Simulation summary

Task: estimate the a dielectric-dependent hybrid with spin–orbit coupling result for β-Ga2O3/β-Al1.5In0.5O3 on β-Ga2O3(001).
Answer: conduction band offset ΔE_c (positive if lower in β-Ga₂O₃) 0.813 eV, calculated band gap of β-Ga₂O₃ 5.041 eV and calculated band gap of β-Al₁.₅In₀.₅O₃ 6.107 eV

Q: What does HSE06 with spin–orbit coupling give for the junction between Al₀.₁₈₇₅In₀.₈₁₂₅P and Al₀.₁₂₅In₀.₈₇₅As, pseudomorphic on InP(001)?
A: The conduction band offset ΔE_c (positive if lower in Al0.1875In0.8125P) is -0.544 eV, the valence band offset ΔE_v (positive if lower in Al0.125In0.875As) is -0.532 eV, the calculated band gap of Al0.1875In0.8125P is 1.68 eV and the calculated band gap of Al0.125In0.875As is 0.600 eV.